Computed values

When n-type carriers in rhombohedral Ca₂Pd₃Ge in R-3m is calculated with r²SCAN with spin–orbit coupling (remark: The undoped crystal's own electrons and holes change the coefficient by 10 μV/K or more up to 10²¹ per cm³ at 300 K, up to 10²¹ at 600 K and up to 10²¹ at 900 K, and the second set's often at heavier doping and lower temperature too. Those values hang on the overlap, and on giving electrons and holes the same relaxation time), the thermopower S with 1e+18 carriers/cm³ at 900 K is -17 μV/K, the thermopower S with 1e+19 carriers/cm³ at 900 K is -17 μV/K, the thermopower S with 1e+20 carriers/cm³ at 900 K is -18 μV/K and the thermopower S with 1e+21 carriers/cm³ at 900 K is -19 μV/K.
When an orthorhombic LiC(101)/cubic InSb(110) junction is calculated with r²SCAN+rVV10 with HSE06 band edges, the valence band offset Ev(LiC) − Ev(InSb) is -3.38 eV and the conduction band offset Ec(LiC) − Ec(InSb) is 1.17 eV.
When β-Al0.5In0.25Ga1.25O3/β-Ga2O3 on β-Al0.5Ga1.5O3(010) is calculated with a dielectric-dependent hybrid with spin–orbit coupling, the conduction band offset Ec(β-Ga₂O₃) − Ec(β-Al₀.₅In₀.₂₅Ga₁.₂₅O₃) is -0.211 eV, the theoretical band gap of β-Al₀.₅In₀.₂₅Ga₁.₂₅O₃ is 5.213 eV and the theoretical band gap of β-Ga₂O₃ is 5.159 eV.
When SiClF3 in P21 is calculated with r²SCAN+rVV10, the volume per atom is 17 Å³/atom.
We ran HSE06 on orthorhombic MgZnNa₄Si₂Se₈ in Amm2 (at 2 GPa) and found that its volume per atom is 26 Å³/atom.
We ran r2SCAN on monoclinic RhSi (rhodium monosilicide) in P2₁/c and found that its shear modulus of elasticity is 99.3 GPa, its modulus of elasticity in tension is 254 GPa, its Poisson coefficient is 0.28, its density ρ is 8.25 g/cm³, its bulk modulus (K) is 174 GPa and its universal anisotropic index is 1.2. When RhSi (cubic, P213) is measured, the density is 8.51 g/cm³.
We ran r2SCAN on Sr2ZnAl4Si3 in P-4m2 and found that its Vzz(Sr) is -0.98 ×10²¹ V/m², its (Vxx − Vyy)/Vzz at the Sr site is 0.71, its Sr quadrupolar coupling constant CQ (absolute value) is 7.23 MHz, its highest ν_NQR(Sr) is 1.15 MHz, its Vzz(Zn) is -5.45 ×10²¹ V/m² and its (Vxx − Vyy)/Vzz at the Zn site is 0.00.
When the (001) surface of SrRhGeN in P4/nmm (ending in SrN over Ge) is calculated with r2SCAN, the directionally averaged tensile surface stress is 1.7 N/m.
We ran r2SCAN on orthorhombic MgAlON in Pca2₁ (at 600 K) and found that its κph ∥ a is 32 W/m-K, its κL along b is 25 W/m-K and its phonon thermal conductivity parallel to c is 34 W/m-K.
We ran r²SCAN+U and HSE06 on paramontroseite vanadium(IV) oxide and found that its maximum polar-mode LO frequency ωLO is 877 cm^-1.
We ran r2SCAN on trigonal Zr₁₀Ge₆C in P-31m and found that its lightness in the CIE L*a*b* color space is 74, its CIELAB a* (+ red, − green) is 1, its CIE b* is 0.00 and its chroma C* is 1.
We ran r2SCAN on Ba2Ir4Sn3Sb in P-4m2 and found that its Sn 5p electron count per atom (filled states) is 2.8, its centre of gravity of the occupied Sn 5p states with respect to the Fermi energy is -3.37 eV, its Sb 5s electron count per atom (filled states) is 1.6, its centre of gravity of the occupied Sb 5s states with respect to the Fermi energy is -9.93 eV, its Sb 5p electron count per atom (filled states) is 3.4 and its centre of gravity of the occupied Sb 5p states with respect to the Fermi energy is -3.80 eV.